Computed values

LuNi0.75V0.25O3 (Pnma, no. 62), random solid solution; r2SCAN+U; formation energy -2.75 eV per atom
SrHo2S4 (Pnma); DFT-r2SCAN; volume 24.3 Å³ per atom
Heusler ZrRu2Sn, (001)-plane biaxial strain: +1%, cell clamped out of plane; DFT-r2SCAN; density of states within about 0.2 eV of the Fermi level 0.090 states/eV per atom; energy relative to the unstrained cell 4.981 meV/atom; mean in-plane stress, positive in tension 4.681 GPa
Fm-3m Ag(100) on P4/mmm TiAl(110), fit 4; r2SCAN+rVV10; work of separation 2.33 J/m²; shortest distance across 2.53 Å; contact potential 0.103 eV
Sn2VO6 (Pmn21, no. 31); r2SCAN+U+rVV10; formation energy -2.13 eV per atom
Mg3Ge6P8 (P4332, no. 212); DFT-r2SCAN; bulk over shear modulus 1.62; longitudinal sound speed 5.33 km/s; transverse sound speed 3.11 km/s; mean sound speed 3.44 km/s; Debye temperature 365 K; minimum lattice thermal conductivity 0.81 W/(m K)
CaRh2Ga2B (P4/mmm, no. 123); DFT-r2SCAN; electrons per atom (filled shells, B 2p) 2.3; band centre from the Fermi level (filled shells, B 2p) -4.60 eV
Li5NI2 (Immm); DFT-r2SCAN; electron density of states mass 0.75 m_e; effective density of conduction states at 300 K 1.6e+19 per cm³; distance to the next conduction band 1.12 eV; hole mass 6.0 m_e; hole density of states mass 9.9 m_e; effective density of valence states at 300 K 7.8e+20 per cm³
Sr3V(BO3)3 (R-3, no. 148); r2SCAN+U; nearest neighbours (B–O) 1.36 Å; nearest neighbours (V–O) 2.01 Å; nearest neighbours (Sr–O) 2.52 Å
LiCaAlN2 (P21/c, no. 14); DFT-r2SCAN; density 2.98 g/cm³; energy above competing phases -23 meV/atom; cohesive energy 4.59 eV/atom
CsSnS3 (P-1, no. 2), at 300 kelvin; r2SCAN+rVV10; lattice thermal conductivity within one 100 nm grain (a) 1.5 W/(m K); lattice thermal conductivity within one 100 nm grain (b) 0.55 W/(m K); lattice thermal conductivity within one 100 nm grain (c) 0.95 W/(m K)
Tl6MgI2Br6 (Fm-3m); r2SCAN+rVV10; electron density of states mass 1.4 m_e; effective density of conduction states at 300 K 4e+19 per cm³; distance to the next conduction band 0.00 eV; hole mass 0.55 m_e; hole density of states mass 1.8 m_e; effective density of valence states at 300 K 6.2e+19 per cm³